First-principles data

r2SCAN+U gives FrMnVF₆ in #74 a shortest V–F bond length of 1.92 Å, a shortest Mn–F bond length of 2.07 Å and a shortest Fr–F bond length of 3.16 Å. DFT-r2SCAN gives Y₂MnNi₄P₃ in #115 a ΔHf of -1.0 eV per atom. DFT-r2SCAN gives La₃Ir₄Si₄ in #71 a Fermi-level DOS including spin-orbit effects of 0.48 per eV per atom and a cohesive energy including spin-orbit coupling of 6.14 eV per atom. DFT-r2SCAN gives the Zn₅SeS₄ (001) surface in #119 (outermost layer a half-occupied layer of Zn, subsurface S, Zn, S, Zn, S, Zn and Se, from the bulk band edges) a surface electron affinity χ of 3.3 eV. Meep, on r2SCAN with the gap of HSE06 gives LiNbO3-type ZnSnO₃ a flat-lens zone efficiency η under 532 nm illumination of 26.9 %. DFT-r2SCAN predicts that BeSb2 in P41212 has a cell volume per atom of 27 Å³/atom. r2SCAN with HSE06 band edges gives Al on Mg's site in Mg2InSbN4 in Pmn21 (in equilibrium with the phases into which the crystal would decompose) a defect formation energy at the valence band maximum (q = +1) of -1.27 eV and a defect formation energy at the valence band maximum (q = 0) of 0.94 eV. DFT-r2SCAN gives Ti3Nb3Ge2Si in P-62m an orbital-resolved DOS at EF for Ti 3d (eV⁻¹ per Ti atom) of 0.88, an orbital-resolved DOS at EF for Nb 4d (eV⁻¹ per Nb atom) of 0.58, an orbital-resolved DOS at EF for Ge 4s (eV⁻¹ per Ge atom) of 0.004, an orbital-resolved DOS at EF for Ge 4p (eV⁻¹ per Ge atom) of 0.053 and an orbital-resolved DOS at EF for Si 3p (eV⁻¹ per Si atom) of 0.081. r2SCAN+rVV10 predicts that Bi₄As₂Se₃ in #164 (remark: without spin-orbit coupling) has a theoretical band-gap energy of 0.5 eV. DFT-HSE06 predicts that Cs₂NaBi in #63 has a theoretical band-gap energy of 0.7 eV. DD-r2SCANH predicts that CH₆N₄O₄ in #14 (at p = 8 GPa) (remark: doubtful: the step to a band edge, which was taken from another method's bands, may not hold here) has a theoretical band-gap energy of 4.7 eV. DFT-r2SCAN predicts that Tb₂Ni₂Al in #71 has a modulus of rigidity of 37.1 GPa, a Young's modulus E of 98.6 GPa, a Poisson's ratio σ of 0.33, a crystal density of 8.25 g/cm3, a K of 96.1 GPa and an AU of 0.57. DFT-r2SCAN predicts that ZrNiP2 in P4/nmm has a ħω_ph at 50% of cumulative ρ(77 K) of 16 meV. DFT-r2SCAN gives PbNpIrO₆ in #163 a formation energy relative to the convex hull of 107 meV/atom, an energy of cohesion of 5.37 eV per atom, a crystal density of 8.97 g/cm3 and a heat of formation with spin-orbit effects included of -1.881 eV per atom. r2SCAN+rVV10 predicts that C20H18N4O12S2 in P-1 has an electron effective mass along an axis tilted 19 degrees from [110] of 2.6 m_e and an electron effective mass along an axis tilted 7 degrees from [11̄0] of 3.4 m_e. r2SCAN+rVV10 gives Fm-3m Cu(111) on Pna21 BeSiN2(100) a minimum distance across the interface d_min of 2.08 Å and an interface dipole Δ of 0.174 eV. DFT-r2SCAN predicts that Sc₄CoIr₂ in #166 has a Co spin moment magnitude (with SOC) of 1.26 μ_B. DFT-HSE06 gives the nitrogen interstitial (Nᵢ) in glassy HfO₂ (arithmetic mean over sites) (remark: this method missed its lab check; a learned potential made the glass) a vertical transition level (-2 → -1) relative to the valence band maximum of 0.63 eV, an EC − Et, vertical transition -2 → -1 of 4.99 eV, a vertical transition level (-2 → -3) relative to the valence band maximum of 4.29 eV, an EC − Et, vertical transition -2 → -3 of 1.33 eV, a vertical transition level (-3 → -2) relative to the valence band maximum of 1.35 eV and an EC − Et, vertical transition -3 → -2 of 4.27 eV. DFT-r2SCAN gives Ca₂AuIn₈ in #123 a hyperbolic window width of 0.00 eV and a ⟨ε2^inter⟩ (800–2500 nm) of 63. DFT-r2SCAN gives LaCu₂Au₄ in #139 a cell volume per atom of 19 Å³/atom. r2SCAN0 predicts that a neutral potassium monovacancy (V(K)) in RbKNaSb in #216 (32 atoms/cell) (remark: doubtful) has a total magnetic moment per cell of 1 μ_B. DFT-r2SCAN predicts that Pt₆CuZn₅ in #71 has an EFG Vzz (Cu) of -0.97 ×10²¹ V/m², a quadrupole asymmetry parameter for copper of 0.43, a Cu quadrupolar coupling constant CQ (absolute value) of 5.14 MHz and a highest nuclear quadrupole resonance frequency of copper of 2.65 MHz. DFT-HSE06 gives the Ag₂MnCr₂Se₆ (010) surface in #12 (outermost layer CrSe₂, subsurface Ag, from the bulk band edges) a surface electron affinity χ of 5.0 eV. r2SCAN+rVV10 gives Y₂TeS₂ in #164 a modulus of rigidity of 26.4 GPa, a Young's modulus E of 70.1 GPa, a Poisson's ratio σ of 0.33, a crystal density of 4.66 g/cm3, a K of 67.5 GPa and an AU of 1.3.